Simulation summary

At the DFT-PBEsol level, AgAl (I41/amd) (remark: doubtful) shows a ⟨vF⟩ of 9.127 10⁵ m/s.

At the DFT-HSE06 level, hexagonal Al2Ba5ClIn2IrO13 (P63/mmc) shows a computed energy gap of 1.73 eV.

According to r2SCAN+rVV10, trigonal At2SeSr2 (P-3m1) has a V/N of 40.1 Å^3/atom.

At the DFT-r2SCAN level, tetragonal GaN3Sc2 (I4/mmm) ((001) in-plane biaxial strain of +1%) shows a computed min. direct gap of 0.912 eV.

At the DFT-r2SCAN level, monoclinic ordered Ga0.5Al0.5BP2 (Pm) ((100) in-plane biaxial strain of -2.4%) shows a wavenumber of the lowest-lying optical phonon at the Brillouin zone centre (negative if imaginary) of 89.30 1/cm.

At the DFT-HSE06 level, vanadium substituting for zirconium in m-zirconium(IV) oxide (substitution level 1/8) shows an a-axis lattice constant of 5.119 Å, a b-axis length of 5.117 Å, a c of 5.344 Å, a mean dopant-site bond length (CN = 7) of 2.123 Å and a lattice volume change on a per-atom basis of -1.457 %.

According to HSE06 + spin-orbit coupling, n-type conduction in orthorhombic O3PtSr2 (Immm) has a thermoelectric power at 900 K and a carrier density of 1e+18 cm⁻³ of -712 uV/K, a thermoelectric power at 900 K and a carrier density of 1e+19 cm⁻³ of -514 uV/K, a thermoelectric power at 900 K and a carrier density of 1e+20 cm⁻³ of -316 uV/K and a thermoelectric power at 900 K and a carrier density of 1e+21 cm⁻³ of -120 uV/K.

According to DFT-r2SCAN, V3Au2 (I4/mmm) has a mean atoms-in-molecules (AIM) charge on V of 0.48 e and a mean atoms-in-molecules (AIM) charge on Au of -0.71 e.